Ta4Cu2O11 in #15 by r2SCAN+U → net moment 0.00 μB/formula unit
Sr2CrCoO6 in P4/mmm by DFT (PBEsol) (remark: another spin order may be lower) → net moment 3.02 μB/formula unit
AlZn2LiSe4 in #121 by DFT (r2SCAN) → net moment 0.00 μB/formula unit
VO3H2 in #38 by r2SCAN+D4 → net moment 0.00 μB/formula unit
BaLa4InN4 in Cmmm by DFT (PBE) → net moment 0.00 μB/formula unit
CrCo2Se4 in #111 by rVV10+SOC (remark: another spin order may be lower) → net moment 2.00 μB/formula unit
GeSe2 in #26 by r2SCAN+rVV10 → net moment 0.00 μB/formula unit
Cu8Bi7P16TeSe48 in #5 by r2SCAN+D4 (remark: the magnetic order is undecided) → net moment 1.00 μB/formula unit
NbMnRu2 in P4/mmm by optB86b-vdW (remark: other calculations of this phase find no net moment) → net moment 3.80 μB/formula unit
SnZnGeAsP in #1 by hybrid DFT (HSE06) → net moment 0.00 μB/formula unit
rock-salt YbAs by r2SCANh (remark: in its own antiferromagnetic order) → net moment 0.00 μB/formula unit
Co2TbB2 in #139 by hybrid DFT (HSE06) (remark: not the ground state) → net moment 6.04 μB/formula unit
Nb2Ni4O9 in #52 by r2SCAN+U → net moment 0.00 μB/formula unit
ZrInCuTe4 in #91 by r2SCAN+rVV10 → net moment 0.00 μB/formula unit
ZrNi7 in P-6m2 by PBEsol+SOC (remark: another spin order may be lower) → net moment 1.09 μB/formula unit
FeB in #62 by DFT (r2SCAN) → net moment 1.78 μB/formula unit
Hg7Be8SnTe16 in P-4 by r2SCAN+rVV10 → net moment 0.00 μB/formula unit
Au4Ni in #166 by DFT (r2SCAN) (remark: the magnetic order is undecided) → net moment 0.9 μB/formula unit
SnRuSi2As5 in #29 by r2SCAN+rVV10 → net moment 0.00 μB/formula unit
GaInO in #61 by DFT (r2SCAN) → net moment 0.00 μB/formula unit
Zr2SiAs3 in #115 by r2SCAN+rVV10 → net moment 0.00 μB/formula unit
double perovskite TaGaCa2O6 by DFT (r2SCAN) → net moment 0.00 μB/formula unit
MnCaAsH in #129 by DFT (LDA) (remark: other calculations of this phase find no net moment) → net moment 1.79 μB/formula unit
PtTa4B4 in #59 by DFT (PBE) → net moment 0.00 μB/formula unit
CsTlTcCl6 in P-31c by r2SCAN+rVV10 → net moment 0.00 μB/formula unit
Al3CuTi2 in #166 by DFT (r2SCAN) → net moment 1.84 μB/formula unit
C12H32CuF2N4O4 in P-1 by r2SCAN+rVV10 → net moment 1.00 μB/formula unit
PtCoMnMg in #111 by hybrid DFT (HSE06) (remark: another spin order may be lower) → net moment 5.43 μB/formula unit
BiInCs2 in #57 by DFT (r2SCAN) → net moment 0.00 μB/formula unit
Cu4Ni2Sr3P6 in #71 by DFT (r2SCAN) → net moment 0.00 μB/formula unit
Zr25Te48 in #143 by DFT (r2SCAN) → net moment 0.00 μB/formula unit
OsWB2 in #38 by DFT (r2SCAN) → net moment 0.00 μB/formula unit